Computed values

Calculations on orthorhombic FeGaMn₂ (space group Imm2) with r2SCAN yield a unit-cell volume of 104.1 Å³ and a number of formula units Z of 2.
With PBE+D3(BJ), we obtain for hexagonal S₄VW (space group P6̄m2) a volume of the conventional unit cell (Z = 1) of 101.6 Å³.
With PBEsol, we obtain for cubic N₄Ta₃Zr (space group Pm3̄m) a unit cell volume of 86.00 Å³ and a number of atoms in the cell of 8.
Calculations on monoclinic Mo₂S₆W (space group Cm) with SevenNet-l3i5+D3(BJ) (machine-learned potential) yield a unit cell volume of 311.4 Å³ and a number of atoms in the cell of 18.
Calculations on hexagonal C₂HfTa₃ (space group P6₃/mmc) with PBEsol yield a volume of the conventional unit cell (12 atoms) of 168.8 Å³ and a volume per atom of 14.07 Å³.
With r2SCAN, we obtain for W2MoGeSi5 (space group Cm) a volume of the conventional unit cell (18 atoms) of 246.4 Å³.
With r2SCAN, we obtain for tetragonal Al₈Mn₄Nd (space group I4/mmm) a unit-cell volume (Z = 2) of 412.4 Å³ and a volume per atom of 15.86 Å³.
Calculations on cubic Ba₂LiO₆Ti (space group Fm3̄m) with SOGGA (remark: doubtful) yield a unit-cell volume (40 atoms) of 512.9 Å³.